Computed values

Task: estimate the r2SCAN meta-GGA result for intermetallic Sr2CaPd2 (P4/mbm, No. 127).
Answer: energy above the convex hull 39 meV per atom, cohesive energy per atom 3.30 eV atom⁻¹, DOS(E_F) 0.25 per eV per atom, unrenormalised electronic heat capacity coefficient 2.90 mJ/(mol K²) and D_calc 4.99 g/cc

Task: estimate the r2SCAN meta-GGA result for intermetallic Zn5Ga6Al (C2/m, No. 12).
Answer: energy above the convex hull 86 meV per atom, cohesive energy per atom 2.25 eV atom⁻¹, DOS(E_F) 0.27 per eV per atom, unrenormalised electronic heat capacity coefficient 7.6 mJ/(mol K²) and D_calc 6.53 g/cc

Q: What does r2SCAN+U give for Ruddlesden-Popper Sr3Co2O7?
A: The energy above the convex hull is 45 meV per atom, the DOS(E_F) is 0.08 per eV per atom, the unrenormalised electronic heat capacity coefficient is 2.2 mJ/(mol K²) and the D_calc is 5.52 g/cc.

Task: estimate the r2SCAN meta-GGA result for intermetallic CaLa2Cu (Cmcm, No. 63).
Answer: energy above the convex hull 63 meV per atom, cohesive energy per atom 3.48 eV atom⁻¹, DOS(E_F) 0.91 per eV per atom, unrenormalised electronic heat capacity coefficient 8.60 mJ/(mol K²) and D_calc 5.06 g/cc

Task: estimate the r2SCAN meta-GGA result for intermetallic MnFe5Pt6 (Cmmm, No. 65).
Answer: energy above the convex hull 21 meV per atom, cohesive energy per atom 5.44 eV atom⁻¹, DOS(E_F) 0.50 per eV per atom, unrenormalised electronic heat capacity coefficient 14.2 mJ/(mol K²), D_calc 14.83 g/cc and energy of formation including the spin-orbit interaction -0.374 eV atom⁻¹

Q: What does r2SCAN meta-GGA give for Ti3Ta4W2 (P-1)?
A: The energy above the convex hull is 48 meV per atom, the cohesive energy per atom is 6.87 eV atom⁻¹, the DOS(E_F) is 1.10 per eV per atom, the unrenormalised electronic heat capacity coefficient is 23.40 mJ/(mol K²), the D_calc is 13.3 g/cc and the energy of formation including the spin-orbit interaction is -0.004 eV atom⁻¹.

Task: estimate the r2SCAN meta-GGA result for intermetallic Pd2PtCd (Cmmm, No. 65).
Answer: energy above the convex hull 7 meV per atom, cohesive energy per atom 4.03 eV atom⁻¹, DOS(E_F) 0.62 per eV per atom, unrenormalised electronic heat capacity coefficient 5.84 mJ/(mol K²), D_calc 13.64 g/cc and energy of formation including the spin-orbit interaction -0.287 eV atom⁻¹

Q: What does r2SCAN meta-GGA give for intermetallic PtAg7 (Fm-3m, No. 225)?
A: The energy above the convex hull is 0.0 meV per atom, the cohesive energy per atom is 3.25 eV atom⁻¹, the DOS(E_F) is 0.21 per eV per atom, the unrenormalised electronic heat capacity coefficient is 4.00 mJ/(mol K²), the D_calc is 11.67 g/cc and the energy of formation including the spin-orbit interaction is -0.019 eV atom⁻¹.